Calculated properties

Task: estimate the DFT-r2SCAN result for CuAu2Zn2Ga [P-3m1, No. 164].
Answer: volume of the unit cell (Z = 1) 90.12 Å³

Task: estimate the r2SCAN+rVV10 result for TlAmTe2 [R-3m, No. 166].
Answer: volume of the unit cell (hexagonal axes, 12 atoms) 421.8 Å³

Q: What does r2SCAN+rVV10 give for Mg3Sc [Pm-3m, No. 221]?
A: The volume of the unit cell is 91.02 Å³, the number of atoms in the cell is 4 and the volume per atom is 22.75 Å³.

Task: estimate the DFT-HSE06 result for AgLiWO4 [I-4, No. 82].
Answer: volume of the unit cell 228.9 Å³ and number of formula units Z 2

Q: What does DFT-PBEsol give for Ni3In4Sn [P4mm, No. 99]?
A: The volume of the unit cell (8 atoms) is 141.0 Å³.

Task: estimate the MACE-MPA-0 (machine-learned potential) result for Ti3SiO8 [Cmmm, No. 65].
Answer: volume of the unit cell 237.9 Å³ and number of formula units Z 2

Task: estimate the DFT-PBEsol result for Nb3Rh [Fm-3m, No. 225].
Answer: volume of the unit cell 261.3 Å³ and number of atoms in the cell 16

Q: What does DFT-r2SCAN give for ScCo4Pd [F-43m, No. 216]?
A: The volume of the unit cell (24 atoms) is 312.5 Å³ and the volume per atom is 13.02 Å³.

Task: estimate the DFT-r2SCAN result for Si8H3Br3 [P6_3, No. 173].
Answer: volume of the unit cell (Z = 2) 615.2 Å³

Task: estimate the DFT-r2SCAN result for orthorhombic CaFeO3.
Answer: volume of the unit cell (Z = 4) 210.6 Å³ and volume per atom 10.53 Å³

Task: estimate the DFT (LDA) result for CaSrSn2O6 [P4/mmm, No. 123].
Answer: volume of the unit cell 127.9 Å³, number of atoms in the cell 10 and volume per atom 12.79 Å³

Task: estimate the r2SCAN+rVV10 result for CaCu2SnGeTe4 [Cm, No. 8].
Answer: volume of the unit cell (Z = 2) 473.2 Å³

Task: estimate the DFT-r2SCAN result for Na3Np2VN6 [C2/m, No. 12].
Answer: volume of the unit cell (24 atoms) 315.6 Å³

Q: What does MACE-MPA-0 (machine-learned potential) give for Ga3P2As [I-4m2, No. 119]?
A: The volume of the unit cell is 261.2 Å³, the number of atoms in the cell is 12 and the volume per atom is 21.77 Å³.

Q: What does AM05 give for TlInPb2I6 [Amm2]?
A: The volume of the unit cell (Z = 2) is 823.2 Å³.

Task: estimate the DFT-r2SCAN result for GaTiTaO6 [P4_2nm, No. 102].
Answer: volume of the unit cell 192.6 Å³ and number of atoms in the cell 18

Task: estimate the DFT-r2SCAN result for CsRbTi4C2P2 [I4mm, No. 107].
Answer: volume of the unit cell (20 atoms) 480.0 Å³

Task: estimate the r2SCAN+D3(BJ) result for CH4N2Se [Pmc2_1, No. 26].
Answer: volume of the unit cell 372.7 Å³ and number of formula units Z 4

Q: What does DFT-r2SCAN give for Al2Mo4W [R3m, No. 160]?
A: The volume of the unit cell (hexagonal axes) is 325.1 Å³ and the number of atoms in the cell is 21.

Task: estimate the r2SCAN+rVV10 result for Ca3SiO5 [P-43m, No. 215].
Answer: volume of the unit cell (9 atoms) 121.2 Å³

Task: estimate the r2SCAN+rVV10 result for ZnTe [F-43m, No. 216].
Answer: volume of the unit cell (Z = 4) 225.9 Å³ and volume per atom 28.24 Å³

Q: What does DFT-HSE06 give for Co3Ir [P-6m2, No. 187]?
A: The volume of the unit cell is 51.26 Å³ and the number of formula units Z is 1.

Task: estimate the MACE-MPA-0 (machine-learned potential) result for Sr2HfPbO6 [Pmm2, No. 25].
Answer: volume of the unit cell 150.8 Å³, number of atoms in the cell 10 and volume per atom 15.08 Å³

Q: What does DFT-r2SCAN give for G-phase Zr6Ni7Al16?
A: The volume of the unit cell (Z = 4) is 1735 Å³.